Li₃UN₃ in I4mm
functional: HSE06
calculated smallest valence-to-conduction band separation at the same k-point: 1.07 eV
calculated band gap with SOC: 1.07 eV
calculated density: 5.99 g/cc
decomposition energy ΔEd (compound minus competing phases): 116 meV atom⁻¹

Cs₂KAs in P6₃/mmc
functional: HSE06
calculated smallest valence-to-conduction band separation at the same k-point: 0.88 eV
calculated band gap with SOC: 0.67 eV

GaZrF5 in C2/c
functional: HSE06
calculated smallest valence-to-conduction band separation at the same k-point: 4.56 eV
calculated band gap with SOC: 4.55 eV

CsPd(SO₄)₂ in P1̄
functional: HSE06
calculated smallest valence-to-conduction band separation at the same k-point: 1.28 eV